| formula | space group | system | theory | remark | result |
|---|---|---|---|---|---|
| Ca4 O11 Ti4 | P1 | - | r²SCAN | - | closest Ti–O contact distance 1.88 Å; closest Ca–O contact distance 2.32 Å |
| Ca9Bi3N2 | P-3m1 | - | r²SCAN+rVV10 | - | Ca 3d contribution to N(EF) in states per eV per Ca atom 0.26; Bi 6s contribution to N(EF) in states per eV per Bi atom 0.019; Bi 6p contribution to N(EF) in states per eV per Bi atom 0.035; N 2p contribution to N(EF) in states per eV per N atom 0.014 |
| TaSe3 (tantalum triselenide) | Pmmn | - | r²SCAN+rVV10 | - | mean imaginary part of the interband dielectric function from 800 to 2500 nm 7.7 |
| ordered In0.5Al0.5N | Pna21 | V_Al center | r²SCAN with HSE06 band edges | further charges may be stable | unpaired-spin count for q = +3 0.00; unpaired-spin count for q = +2 1; unpaired-spin count for q = +1 0.00; unpaired-spin count for q = 0 3; unpaired-spin count for q = -1 2; unpaired-spin count for q = -2 1 |
| Ir2 Sb1 Sn1 | Pmc21 | - | r²SCAN | - | elastic modulus c11 226 GPa; elastic modulus c12 90.0 GPa; elastic modulus c13 150 GPa; elastic modulus c22 157 GPa; elastic modulus c23 148 GPa; elastic modulus c33 308 GPa |
| wurtzite aluminum phosphide | P63mc | conduction electrons | r²SCAN+SOC | - | Seebeck coefficient α for a doping density of 1e+18/cm³ at 900 K -704 uV/K; Seebeck coefficient α for a doping density of 1e+19/cm³ at 900 K -506 uV/K; Seebeck coefficient α for a doping density of 1e+20/cm³ at 900 K -313 uV/K; Seebeck coefficient α for a doping density of 1e+21/cm³ at 900 K -145 uV/K |
| AuSc2NpO8 | C2/m | - | r²SCAN | - | DOS effective mass md* of the conduction band 31 m0; NC (300 K) 4.4e+21 cm⁻³; energy separation between the two lowest conduction bands 0.38 eV; hole effective mass 2.3 m0; valence band DOS mass 2.6 m0; effective density of states in the valence band at room temperature 1e+20 cm⁻³ |
| In1 N4 Re1 Sr2 | P-1 | - | r²SCAN | - | incompressibility 61 GPa |